We ran r²SCAN on PtRh<sub>3</sub>Ru<sub>2</sub> (No. 63) and found that its maximum ρλ over the transport axes is 9.87 ×10⁻¹⁶ Ω m².

We ran r²SCAN on Sn<sub>5</sub>IrCa (No. 123) and found that its maximum ρλ over the transport axes is 21.3 ×10⁻¹⁶ Ω m².